Task: estimate the optB88-vdW result for Ca2AsH (space group P-6m2) (at 6 GPa).
Answer: computed bandgap 1.40 eV